With r2SCAN meta-GGA, we obtain for Sc3CuN [Cmcm] a maximum ρλ over the transport axes of 96.1 ×10⁻¹⁶ Ω m² and a charge-current spin polarization Pj of 2 %.

With r2SCAN meta-GGA, we obtain for CoTi2S4 [C2/m] a maximum ρλ over the transport axes of 81.3 ×10⁻¹⁶ Ω m².

Calculations on trigonal Sc-Mg-Ir compound Sc₃MgIr₈ [#156] with r2SCAN meta-GGA yield a maximum ρλ over the transport axes of 31.5 ×10⁻¹⁶ Ω m².

With r2SCAN meta-GGA, we obtain for NaHg6F12 [R-3] a maximum ρλ over the transport axes of 60.0 ×10⁻¹⁶ Ω m².

Calculations on rhombohedral cesium molybdenum selenide (CsMo₆Se₇) [#148] with r2SCAN meta-GGA yield a maximum ρλ over the transport axes of 335 ×10⁻¹⁶ Ω m².

With r2SCAN meta-GGA, we obtain for tetragonal nickel cobalt germanide (Ni₂CoGe) [#139] a maximum ρλ over the transport axes of 16.0 ×10⁻¹⁶ Ω m² and a charge-current spin polarization Pj of 46 %.

Calculations on orthorhombic V-W compound V₃W₁₃ [#38] with r2SCAN meta-GGA yield a maximum ρλ over the transport axes of 11.6 ×10⁻¹⁶ Ω m².

With r2SCAN meta-GGA, we obtain for orthorhombic Nb-Ni-Rh compound Nb₂NiRh₃ [#65] a maximum ρλ over the transport axes of 15.2 ×10⁻¹⁶ Ω m².

With r2SCAN meta-GGA, we obtain for monoclinic Ca-Pt-In compound Ca₄PtIn [#15] a maximum ρλ over the transport axes of 36.7 ×10⁻¹⁶ Ω m².

Calculations on Pt3Bi4Te2 [P31m] with r2SCAN+rVV10 yield a maximum ρλ over the transport axes of 21.3 ×10⁻¹⁶ Ω m².

Calculations on rhombohedral Zr-Co-Cu compound Zr₃Co₈Cu [#160] with r2SCAN meta-GGA yield a maximum ρλ over the transport axes of 18.1 ×10⁻¹⁶ Ω m² and a charge-current spin polarization Pj of 50 %.

With r2SCAN meta-GGA, we obtain for hexagonal vanadium copper aluminum carbide (V₄CuAlC₂) [#187] a maximum ρλ over the transport axes of 40.3 ×10⁻¹⁶ Ω m².

Calculations on Cr2CoRh [I4/mmm] with r2SCAN meta-GGA yield a maximum ρλ over the transport axes of 11.3 ×10⁻¹⁶ Ω m².

With r2SCAN meta-GGA, we obtain for tetragonal Nb-Au compound NbAu₈ [#139] a maximum ρλ over the transport axes of 27.1 ×10⁻¹⁶ Ω m².

With r2SCAN meta-GGA, we obtain for orthorhombic Ca-Pd-Cu compound Ca₄PdCu₃ [#25] a maximum ρλ over the transport axes of 34.4 ×10⁻¹⁶ Ω m².

Calculations on orthorhombic thulium aluminum germanide (TmAlGe) [#63] with r2SCAN meta-GGA yield a maximum ρλ over the transport axes of 28.8 ×10⁻¹⁶ Ω m².

With r2SCAN meta-GGA, we obtain for rhombohedral Rh-Cu compound Rh₃Cu₅ [#166] a maximum ρλ over the transport axes of 8.24 ×10⁻¹⁶ Ω m² and a charge-current spin polarization Pj of 2 %.

Calculations on monoclinic Pd-Cu-Ag compound PdCuAg₄ [#12] with r2SCAN meta-GGA yield a maximum ρλ over the transport axes of 9.75 ×10⁻¹⁶ Ω m².

Calculations on Pd7GaP2Te2 [I4/mmm] with r2SCAN meta-GGA yield a maximum ρλ over the transport axes of 70.2 ×10⁻¹⁶ Ω m².

With r2SCAN meta-GGA, we obtain for orthorhombic barium rhodium germanide (Ba₂Rh₄Ge₅) [#63] a maximum ρλ over the transport axes of 144 ×10⁻¹⁶ Ω m².

With r2SCAN meta-GGA, we obtain for monoclinic rhodium platinum germanide (RhPt₃Ge₄) [#6] a maximum ρλ over the transport axes of 23.3 ×10⁻¹⁶ Ω m².

With r2SCAN meta-GGA, we obtain for orthorhombic V-W-Ni compound VWNi₆ [#25] a maximum ρλ over the transport axes of 27.8 ×10⁻¹⁶ Ω m².

With r2SCAN meta-GGA, we obtain for LaPd9Cu3 [C2/m] a maximum ρλ over the transport axes of 19.5 ×10⁻¹⁶ Ω m².

Calculations on Ba2Rh2SnSi [P4mm] with r2SCAN+rVV10 yield a maximum ρλ over the transport axes of 80.9 ×10⁻¹⁶ Ω m² and a charge-current spin polarization Pj of -17 %.

With r2SCAN meta-GGA, we obtain for V6FeRu5 [Immm] a maximum ρλ over the transport axes of 11.4 ×10⁻¹⁶ Ω m² and a charge-current spin polarization Pj of 14 %.

Calculations on monoclinic Mg-Au-Ga compound Mg₈Au₂Ga [#12] with r2SCAN meta-GGA yield a maximum ρλ over the transport axes of 15.8 ×10⁻¹⁶ Ω m².

With r2SCAN meta-GGA, we obtain for tetragonal Ca-Ag-Zn compound CaAg₂Zn₄ [#139] a maximum ρλ over the transport axes of 15.5 ×10⁻¹⁶ Ω m².

Calculations on trigonal Ti-Co-Ga compound TiCo₃Ga₂ [#164] with r2SCAN meta-GGA yield a maximum ρλ over the transport axes of 32.9 ×10⁻¹⁶ Ω m².

With r2SCAN meta-GGA, we obtain for hexagonal Co-Pt compound CoPt₃ [#187] a maximum ρλ over the transport axes of 9.94 ×10⁻¹⁶ Ω m² and a charge-current spin polarization Pj of 9 %.

Calculations on tetragonal barium silver phosphide (BaAg₂P₂) [#139] with r2SCAN meta-GGA yield a maximum ρλ over the transport axes of 72.9 ×10⁻¹⁶ Ω m².

With r2SCAN meta-GGA, we obtain for tetragonal lanthanum palladium tin germanide (La₂Pd₄Sn₃Ge) [#115] a maximum ρλ over the transport axes of 31.5 ×10⁻¹⁶ Ω m².

With r2SCAN meta-GGA, we obtain for orthorhombic magnesium zinc silicide (Mg₂ZnSi) [#38] a maximum ρλ over the transport axes of 20.2 ×10⁻¹⁶ Ω m².